DFT results

When a vertical phosphorene/PdSe₂ heterostructure of monolayers is calculated with r2SCAN+rVV10 with HSE06 band edges (remark: this method failed a lab check: barrier for holes), the valence-band edge of PdSe₂ above that of phosphorene is -0.533 eV.

We ran r2SCAN+rVV10 with HSE06 band edges on a vertical BiOI/SnSe₂ heterostructure of monolayers (remark: this method failed a lab check: barrier for holes) and found that its valence-band edge of SnSe₂ above that of BiOI is 0.310 eV.